DFT results

1. UIBr3 (space group C2/m): r2SCAN+rVV10 hull distance 4 meV atom⁻¹, cohesive energy of the solid 3.85 eV/atom, mass per unit volume 5.47 g cm⁻³, energy of formation including the spin-orbit interaction -1.462 eV/atom [experiment: UIBr3 (phase not stated): formation enthalpy -177.1 kcal/mol (298 K)]
2. TaMo4 intermetallic (space group I4/m), (001)-plane biaxial strain: +1.2%: HSE lowest zone-center optical phonon frequency (negative if imaginary) 152.7 1/cm
3. Mg5In4Sn2 intermetallic (space group Pbam): r²SCAN cell volume per atom 24 Å³ per atom
4. Ba3GeS5 (space group I4/mcm): r2SCAN+rVV10 G 26.4 GPa, E 66.1 GPa, Poisson's ratio 0.25, mass per unit volume 4.40 g cm⁻³, bulk modulus −V(∂P/∂V) 43.8 GPa, Ranganathan–Ostoja-Starzewski anisotropy index 0.58 [experiment: Ba3GeS5 (orthorhombic, Pnma): density 4.329 g/cm³ (single crystal, calculated from lattice parameters, X-ray)]
5. Hf5Ir3 intermetallic (space group P6122): r²SCAN average Bader volume of Hf 14.8 Å3, average Bader volume of Ir 25.9 Å3
6. half-Heusler CePdBi, temperature: 300 K: r2SCAN+rVV10 lattice heat conductivity 4.0 W m-1 K-1, isotopically pure κ_ph 4.0 W m-1 K-1, polycrystalline lattice thermal conductivity (100 nm grain size) 2.8 W m-1 K-1, lattice thermal diffusivity (D_lat) 2.6 mm²/s, ρc_v 1.53 MJ/(m³ K), heat-capacity-weighted relative anharmonic linewidth (% of phonon frequency) 1.0
7. Ta3CrAl2C (space group Fd-3m): r²SCAN DOS at E_F with SOC 0.28 per eV per atom, cohesive energy with SOC 6.34 eV/atom
8. LiAlSe2 (space group Pna21), electrons: r2SCAN with spin–orbit coupling S (900 K, doping 1e+18 cm⁻³) -681 μV K⁻¹, S (900 K, doping 1e+19 cm⁻³) -484 μV K⁻¹, S (900 K, doping 1e+20 cm⁻³) -300 μV K⁻¹, S (900 K, doping 1e+21 cm⁻³) -133 μV K⁻¹
9. Ag3Al7 intermetallic (space group P-1): r²SCAN spectral extent of optical hyperbolicity 0.00 eV, average interband ε₂ between 800 and 2500 nm 59
10. monoclinic Eu2O3: r²SCAN C44 34.7 GPa, C55 54.0 GPa, C66 86.4 GPa, C15 16.7 GPa, C25 17.9 GPa, C35 -4.2 GPa
11. SrCu2GeSe4 (space group Ama2), Ge_Cu, growth conditions most conducive to defect formation: r2SCAN with HSE06 band edges (remark: further charges may be stable) E_f(q = +3, E_F = E_VBM) 0.77 eV, E_f(q = +1, E_F = E_VBM) 0.49 eV, E_f(q = 0, E_F = E_VBM) 2.13 eV
12. bismuth copper oxide BiCu2O4 (space group I41/a), (211) surface plane, outermost layer BiO, subsurface O and, on the other side, outermost layer O, subsurface Cu: r²SCAN mean surface excess energy per unit area 0.83 J m⁻², isotropic part of the mean tensile surface stress 1.3 N/m
13. magnesium cadmium zinc sulfide MgCd2ZnS4 (space group I-4): vdW-DF-cx calculated widest band gap in the vicinity of the Fermi level 1.760 eV, calculated electronic gap between occupied and empty levels 1.760 eV
14. YNi2B2C (space group I4/mmm): r2SCAN+rVV10 electronic DOS in a window of about ±0.2 eV centered on the Fermi energy 0.491 states/eV per atom
15. CrPd5Au2 intermetallic (space group I4/mmm): r²SCAN Cr spin moment magnitude (with SOC) 3.63 μB, net spin magnetic moment including spin–orbit interaction 4.22 μB per formula unit
16. tetragonal tungsten bronze Ba3TiNb4O15: r²SCAN mean net atomic charge of Ba from Bader analysis 1.64 e, mean net atomic charge of Ti from Bader analysis 2.32 e, mean net atomic charge of Nb from Bader analysis 2.87 e, mean net atomic charge of O from Bader analysis -1.25 e